Calculated properties

* Mg2SrAs2 (I4/mmm): HSEsol total spin moment 0.00 μB/formula unit
* Zr2ONCl2 (R3m): rev-vdW-DF2 total spin moment 0.00 μB/formula unit
* Al2Co3Ti (P4/mmm): DFT (r2SCAN) (remark: another spin order may be lower) total spin moment 1.34 μB/formula unit
* Fe2NbMg (Fm-3m): MN15-L (remark: another spin order may be lower) total spin moment 4.80 μB/formula unit
* KZn4AsP2 (R-3m): DFT (r2SCAN) total spin moment 0.00 μB/formula unit
* SrAl2Ge2 (I4/mmm): DFT (r2SCAN) total spin moment 0.00 μB/formula unit
* PtRh2Ge (Cmcm): DFT (r2SCAN) total spin moment 0.86 μB/formula unit
* SrSnO3 (R-3): DFT (r2SCAN) total spin moment 0.00 μB/formula unit
* LaBiHI2 (R-3m): DFT (r2SCAN) total spin moment 0.00 μB/formula unit
* CuCoIrTi (F-43m): hybrid DFT (HSE06) (remark: another spin order may be lower) total spin moment 0.93 μB/formula unit
* FeMgF6 (Cmmm): r2SCAN+U total spin moment 0.00 μB/formula unit
* Sc2O2S (P63/mmc): r2SCAN+rVV10 total spin moment 0.00 μB/formula unit